r2SCAN+D3(BJ) run on Hf2TiSnS8 (P2/m) finished: unit cell volume = 261.0 Å³, number of atoms in the cell = 12, volume per atom = 21.75 Å³
DFT-r2SCAN run on ScGa5As (P-1) finished: unit cell volume = 1409 Å³, number of formula units Z = 10
DFT-r2SCAN run on Ba4Ta2O9 (P63/m) finished: volume of the unit cell = 531.7 Å³, number of atoms in the cell = 30
DFT-r2SCAN run on TlSiO3 (P-31m) finished: cell volume V = 145.8 Å³, number of formula units Z = 2, volume per atom = 14.58 Å³